Calculated properties

At the r2SCAN level, Mg3Zr4 in I4/mmm shows a volume of the conventional unit cell of 323.6 Å³ and a number of formula units Z of 2. According to SevenNet-l3i5 (machine-learned potential), Sr2IrO4 in I4/mmm has a unit cell volume (14 atoms) of 199.7 Å³. At the LDA level, LiBrF in I4/mmm shows a unit cell volume of 192.8 Å³ and a number of formula units Z of 4. According to PBE, BaIn4Sb4 in P-3m1 has a unit-cell volume (Z = 1) of 330.9 Å³ and a volume per atom of 36.77 Å³. At the r2SCAN level, CaMg3In4 in P4/mmm shows a unit cell volume of 191.7 Å³ and a number of atoms in the cell of 8. At the CHGNet 0.3.0 (machine-learned potential) level, In3AlN4 in Pm shows a unit cell volume of 116.1 Å³, a number of formula units Z of 1 and a volume per atom of 14.51 Å³. According to vdW-DF-cx, NaCl3 in R-3m has a cell volume V (hexagonal axes) of 352.7 Å³, a number of formula units Z of 3 and a volume per atom of 29.39 Å³. At the WC level, CsCl-type ScAs shows a unit-cell volume (Z = 1) of 37.53 Å³. According to LDA, SrO in P4/nmm has a conventional cell volume of 61.57 Å³ and a number of formula units Z of 2. According to r2SCAN, MgTaRu2 in Fm-3m has a cell volume of 240.3 Å³, a number of formula units Z of 4 and a volume per atom of 15.02 Å³. At the r²SCAN+rVV10 level, KPO2F2 in Pnma shows a unit cell volume (Z = 4) of 352.3 Å³ and a volume per atom of 14.68 Å³. At the r2SCAN level, HfRe2B2C in P4/mmm shows a volume of the conventional unit cell (Z = 1) of 71.28 Å³ and a volume per atom of 11.88 Å³. At the r2SCAN level, Ta4W5 in P-3m1 shows a cell volume of 150.1 Å³ and a number of atoms in the cell of 9. At the LDA level, CO2 in R-3c shows a cell volume V (hexagonal axes) of 889.2 Å³, a number of atoms in the cell of 72 and a volume per atom of 12.35 Å³. At the rev-vdW-DF2 level, fluorite-type PtAl2 shows a unit cell volume of 207.9 Å³, a number of atoms in the cell of 12 and a volume per atom of 17.33 Å³. At the PBEsol level, V6Cu3Ag in Amm2 (remark: doubtful: it relaxed to a cell whose proportions differ from the given one's by over 8%) shows a unit cell volume of 257.8 Å³ and a number of atoms in the cell of 20. At the r²SCAN+rVV10 level, Ca2Ir2Al3 in C2/m shows a unit cell volume (Z = 2) of 275.8 Å³. At the r²SCAN+rVV10 level, Rh7In in Fm-3m shows a unit-cell volume of 454.2 Å³ and a number of formula units Z of 4. At the r²SCAN+D4 level, SbOF in P2_1/c shows a cell volume V (Z = 4) of 193.6 Å³. According to HSE06, CaLa2PbO6 in R-3 has a unit cell volume (hexagonal axes, Z = 3) of 464.6 Å³. According to r²SCAN+rVV10, Hf2ReAl in Fm-3m has a cell volume V of 285.9 Å³ and a number of formula units Z of 4. According to r²SCAN+rVV10, TiTaN2 in P6_3/mmc has a unit cell volume (8 atoms) of 80.00 Å³. According to HSE06+D3, SiF4 in C2/c (remark: doubtful: two programs disagree under rVV10) has a volume of the unit cell of 302.2 Å³ and a number of formula units Z of 4. According to PBEsol, LaNiO3 in R-3c has a volume of the unit cell (hexagonal axes, 30 atoms) of 327.9 Å³. At the r2SCAN level, Hf6Ag2Hg4N3 in C2/m shows a unit-cell volume (30 atoms) of 517.5 Å³. According to r2SCAN, Zr2RuHg in P4/mmm has a unit cell volume (Z = 1) of 77.76 Å³ and a volume per atom of 19.44 Å³. According to PBEsol, wurtzite HgTe has a cell volume V (4 atoms) of 139.2 Å³. At the SevenNet-0 (machine-learned potential) level, Fe6GaSn in P4/mmm shows a volume of the unit cell (8 atoms) of 104.3 Å³ and a volume per atom of 13.03 Å³. At the PBEsol level, TiNbC2 in P4/mmm shows a unit cell volume of 41.98 Å³, a number of formula units Z of 1 and a volume per atom of 10.50 Å³. At the r²SCAN+rVV10 level, BaCaAg2Sb2 in P-3m1 shows a volume of the conventional unit cell of 167.3 Å³, a number of formula units Z of 1 and a volume per atom of 27.88 Å³. According to PET-OMAD-S+D3(BJ) (machine-learned potential), TiRhAs in F-43m has a cell volume V of 192.0 Å³ and a number of atoms in the cell of 12. At the PBE level, LiSi in Immm shows a unit cell volume (Z = 4) of 157.8 Å³.